At the HSE06 level, monoclinic Ti3NiSi3 (C2/m, monoclinic) shows a theoretical band gap of 0.00 eV.
At the r2SCAN+rVV10 level, B1 LiF (100)/cubic ZnTe (100) shows a work of separation of 0.276 J/m², a shortest distance across of 2.24 Å and an interface dipole of -1.39 eV.